Simulation summary

Calculations on V4Zr5MgF30 (P-1, no. 2) with r2SCAN+U yield a density ρ of 3.18 g/cc and a signed distance to the hull of all other phases (positive above) of 3 meV/atom.
Calculations on Ce-doped {Ca10Y2}[Hf8](Al10Si2)O48 with VASP (LDA) yield a unit-cell parameter of the host of 12.295 Å, an emission transition energy of 2.747 eV and a phonon broadening at 300 K of 221 meV.
Experiment gives Ga2O3 (C2/m) a density of 5.9 g/cm³ (β) and a cohesive energy of 4.94 eV per atom (heats of formation). Calculations on monoclinic Ga2O3 with r2SCAN+rVV10 yield a density ρ of 5.98 g/cc and a cohesive energy per atom of 5.07 eV per atom.
With DFT (PBE), we obtain for a (110)-oriented surface of zinc-blende GaN (F-43m, no. 216) (9.7 Å thick layer) an E_surf of 1.71 J/m2.
Calculations on NiCoO2 (R-3m, no. 166) with DFT (PBE) yield a lattice constant a of 2.910 Å, a c-axis lattice parameter of 15.20 Å, a density ρ of 6.688 g/cc and a nearest-neighbor distance averaged over all atoms of 2.096 Å.
Calculations on Ni3V5P4 (Pm, no. 6) with DFT (r2SCAN) yield an atomic volume of 11.8 Å3/atom.
With DFT (r2SCAN), we obtain for InPb3S3Br (P3m1, no. 156) a density ρ of 6.51 g/cc, a signed distance to the hull of all other phases (positive above) of 41 meV/atom and a cohesive energy per atom of 3.30 eV per atom.
Calculations on In4AlP4As (Imm2) with rev-vdW-DF2 yield a calculated band gap Eg of 0.46 eV.
Calculations on Mn2Li2OS2 (Cmce, no. 64) with DFT (r2SCAN) yield an atomic volume of 15.0 Å3/atom.
With DFT (r2SCAN), we obtain for RuCu2 (I4/mmm) a density ρ of 10.28 g/cc, a nearest-neighbor distance averaged over all atoms of 2.535 Å, a lattice constant a of 2.535 Å, a c-axis lattice parameter of 11.47 Å and an average nearest-neighbor distance at the 12-coordinate Ru site of 2.615 Å.
Calculations on Pd(111) with a top layer of Ag3Pd (temp. 100 °C, pressure 100 Pa) with our DFT code (PBE) yield a lowest second-layer exchange energy of 0.13 eV, an E_act for O + H of 0.75 eV, an OH + H reaction barrier of 0.75 eV and a log10 of the cleaning time in s of -1.20.
With DFT (PBEsol), we obtain for BaHfAs2O6 (P-3m1) a density ρ of 4.99 g/cc.
Calculations on ordered Sr0.5Ca0.5Cu2As2 (P4mm, no. 99) with DFT (r2SCAN) yield a formation energy from the elements of -0.59 eV per atom.
Calculations on ZnSr2P2 (I4/mmm, no. 139) with mBJ yield a calculated direct gap Eg,dir of 1.806 eV.
With DFT (r2SCAN), we obtain for Ba2HfTe2Se2 (I4/mmm) a high-frequency relative permittivity of 8.25.
With DFT (r2SCAN), we obtain for NaMo2O6 (Cmcm) a density ρ of 4.54 g/cc, a signed distance to the hull of all other phases (positive above) of 62 meV/atom, a cohesive energy per atom of 5.37 eV per atom and a total DOS at the Fermi energy of 0.15 per eV per atom.
Calculations on Cd2(CN2)F2 (P2/m) with DFT (r2SCAN) yield a formation energy from the elements of -1.03 eV per atom.
As measured, TiS2 (hexagonal, P-3m1) has a formation enthalpy of -407.1 kJ/mol (298 K). Calculations on TiS2 (P-3m1, no. 164) with DFT (r2SCAN) yield a formation energy from the elements of -1.48 eV per atom.
Calculations on NeTl2Ca3O4 (P-3m1, no. 164) with r2SCAN+rVV10 yield a shear modulus G of 19 GPa and a Young's modulus E of 47 GPa.
With DFT (PBE), we obtain for Al4ScU (F-43m, no. 216) a highest magnetic moment on any atom of 2.32 Bohr magnetons, a saturation magnetisation μ_0M_s of 0.00 T, an unsigned degree of spin polarisation at EF of 0.0 % and an E(lowest non-FM order) − E(FM) of -13 meV per magnetic atom.
Calculations on K2PdCl4 (P4/mmm) with r2SCAN+rVV10 yield an electron effective mass m* of 1.06 m₀.
With r2SCAN+rVV10, we obtain for BiAuRa2 (Fm-3m, no. 225) a calculated band gap Eg of 0.84 eV.
Calculations on ordered Mg0.5Cd0.5Pd (Fm-3m, no. 225) with DFT (r2SCAN) yield an atomic volume of 16.4 Å3/atom.
Calculations on P-doped (10^20.3 cm⁻³) ZnTe alloyed with 10% ZnSe and grown at 1000 °C with an anion share of 0.4 with VASP (PBEsol with hybrid band edges) yield a decimal logarithm of the hole number density per cubic centimetre of 20.10, a decimal logarithm of the compensation charge density in cm⁻³ of 19.77 and a chemical potential excess over saturation of 0.580 eV.